Q: What does r2SCAN meta-GGA give for AcInTeO6 (P-31c)?
A: The indium electric field gradient (V_zz) is 6.36 ×10²¹ V/m², the quadrupole asymmetry parameter for indium is 0.00, the absolute value of eQV_zz/h at the indium nucleus is 119 MHz, the position of the highest-frequency peak in the indium NQR spectrum is 19.8 MHz, the actinium electric field gradient (V_zz) is -17.1 ×10²¹ V/m² and the quadrupole asymmetry parameter for actinium is 0.00.

Task: estimate the r2SCAN meta-GGA result for TiAcAsO2 (Cmcm, no. 63).
Answer: heat of formation -2.78 eV/atom

Q: What does r2SCAN+rVV10 give for glassy Hf0.51Al0.2Y0.15La0.14O1.755 (remark: a learned potential made the glass; this method failed its lab check; its conductivities tend to be low)?
A: The Allen–Feldman thermal conductivity κ_AF at T = 100 K is 0.388 W/(m·K), the Allen–Feldman thermal conductivity κ_AF at T = 150 K is 0.538 W/(m·K), the Allen–Feldman thermal conductivity κ_AF at T = 200 K is 0.651 W/(m·K), the Allen–Feldman thermal conductivity κ_AF at T = 250 K is 0.733 W/(m·K), the Allen–Feldman thermal conductivity κ_AF at T = 400 K is 0.865 W/(m·K) and the Allen–Feldman thermal conductivity κ_AF at T = 500 K is 0.906 W/(m·K).

Q: What does r2SCAN meta-GGA give for Be3Pt2Pd (P-3m1, no. 164)?
A: The plasma frequency ω_p is 6.72 eV, the v_F,rms is 6.94 ×10⁵ m/s, the ρ_0λ product is 9.67 ×10⁻¹⁶ Ω m², the smallest intraband plasma frequency is 6.69 eV, the ω_p,max is 6.73 eV and the product of resistivity and electron mean free path along the most favourable axis is 9.39 ×10⁻¹⁶ Ω m².

Q: What does r2SCAN+rVV10 give for Fm-3m LaSe(100) on Fm-3m LaP(100) (remark: this method failed a lab check: work of separation)?
A: The ideal work of separation is 1.76 J/m2.

Task: estimate the r2SCAN meta-GGA result for BaMgMnS3 (Cmcm).
Answer: root-mean-square displacement of manganese atoms along a at 298 K 0.091 Å, root-mean-square displacement of manganese atoms along b at 298 K 0.101 Å, rms thermal displacement of Mn atoms parallel to c at 298 K 0.107 Å, root-mean-square displacement of sulfur atoms along a at 298 K 0.101 Å, root-mean-square displacement of sulfur atoms along b at 298 K 0.104 Å and rms thermal displacement of S atoms parallel to c at 298 K 0.100 Å

Task: estimate the r2SCAN+rVV10 shifted to the HSE06 gap result for C14H14O3 (P-1, no. 2).
Answer: calculated absorption onset relative to the band gap 0.04 eV, photon energy hν at the 10 per micron onset of direct absorption 2.97 eV, direct optical absorption coefficient α at λ = 589 nm 0.00 per μm and ideal PCE at 0.5 μm absorber thickness (direct transitions only) 5.3 %

Task: estimate the r2SCAN+rVV10 with HSE06 band edges result for the In_Cd defect in SnCdAg2Se3S (Cm, no. 8).
Answer: (+/0) defect level above the top of the valence band 0.81 eV and (+/0) defect level below the bottom of the conduction band 0.01 eV

Q: What does HSE06 hybrid DFT give for InMn2Cs3Br9 (P-3m1, no. 164)?
A: The calculated VBM–CBM gap is 0.00 eV.

Q: What does r2SCAN meta-GGA give for L21 InPd2Sc?
A: The heat of formation is -0.88 eV/atom.

Task: estimate the r2SCAN meta-GGA result for Ti2Hf2C3 (C2/m, no. 12).
Answer: mean Hf Bader volume 13.8 Å3, mean Ti Bader volume 10.7 Å3 and mean C Bader volume 14.0 Å3

Task: estimate the r2SCAN meta-GGA result for Pd4LaAs3 (P4/mmm, no. 123).
Answer: lanthanum electric field gradient (V_zz) -0.22 ×10²¹ V/m², quadrupole asymmetry parameter for lanthanum 0.00, absolute value of eQV_zz/h at the lanthanum nucleus 1.09 MHz and position of the highest-frequency peak in the lanthanum NQR spectrum 0.234 MHz

Task: estimate the HSE06+SOC result for hole carriers in SrGe6N8 (Imm2, no. 44).
Answer: 600 K Seebeck coefficient when doped to 1e+18 carriers per cubic centimeter 741 μV/K, 600 K Seebeck coefficient when doped to 1e+19 carriers per cubic centimeter 543 μV/K, 600 K Seebeck coefficient when doped to 1e+20 carriers per cubic centimeter 345 μV/K and 600 K Seebeck coefficient when doped to 1e+21 carriers per cubic centimeter 154 μV/K

Q: What does r2SCAN meta-GGA give for NiTa3 (Pm-3n, no. 223) (keeping the V3Ni lattice)?
A: The net spin moment is 0.00 μB per atom.

Task: estimate the r2SCAN meta-GGA result for IrNaAs (P4/nmm, no. 129).
Answer: plasma frequency ω_p 3.57 eV, v_F,rms 3.69 ×10⁵ m/s, ρ_0λ product 15.7 ×10⁻¹⁶ Ω m², smallest intraband plasma frequency 2.86 eV, ω_p,max 3.87 eV and product of resistivity and electron mean free path along the most favourable axis 13.9 ×10⁻¹⁶ Ω m²

Q: What does r2SCAN+U give for MnK2Cl2F2 (I4/mmm, no. 139)?
A: The largest sphere-integrated spin magnetic moment is 4.27 Bohr magnetons.

Task: estimate the MACE-MPA-0 (machine-learned potential) result for the Sc_Zr defect (site 3 of 3) in Zr3SSe3Te2 (P3m1, no. 156) (1 in every 12 substituted) (remark: doubtful: it includes the strain energy of another functional's geometry).
Answer: substitution energy -0.01 eV

Task: estimate the r2SCAN meta-GGA result for Hf4AuN3 (P6_3/mmc, no. 194).
Answer: mean Bader charge on gold atoms -1.50 e, mean Bader charge on hafnium atoms 1.89 e and mean Bader charge on nitrogen atoms -2.02 e

Task: estimate the HSE06 hybrid DFT result for MoPaTbO6 (P4_2nm, no. 102) (remark: 4f levels left out).
Answer: calculated VBM–CBM gap 1.76 eV

Task: estimate the r2SCAN meta-GGA result for Ga3Os (P4_2/mnm, no. 136) (T = 300 K).
Answer: 50% thermal conductivity accumulation frequency 50 cm^-1 and 90% thermal conductivity accumulation frequency 115 cm^-1

Task: estimate the r2SCAN meta-GGA result for Pd3K2S4 (Fddd, no. 70) (T = 300 K).
Answer: lattice thermal conductivity along the a axis within a single 100 nm grain 1.7 W/(m·K), κ_L ∥ b (within one 100 nm grain) 1.8 W/(m·K) and lattice contribution to the thermal conductivity along c within one grain of size 100 nm 0.28 W/(m·K)

Task: estimate the r2SCAN meta-GGA result for Sn6Mn6Zr(10-10) surface (P6/mmm, no. 191) (top layer a half-occupied layer of Sn, then 4 Mn and, on the other side, top layer a half-occupied layer of Sn, then ZrMn2Sn2).
Answer: average surface energy of the two slab faces 1.09 J/m2 and half the trace of the mean surface stress tensor (tensile positive) 0.9 N/m

Q: What does r2SCAN meta-GGA give for a neutral Ni vacancy in Co2Ni13 (P-1)?
A: The total magnetic moment difference (cell with one vacancy minus perfect cell) is -0.48 Bohr magnetons.

Q: What does r2SCAN+rVV10 with HSE06 band edges give for the MgO(100)/TiCoSb(100) interface?
A: The valence band offset (MgO relative to TiCoSb) is -2.48 eV and the conduction band offset (MgO relative to TiCoSb) is 2.81 eV.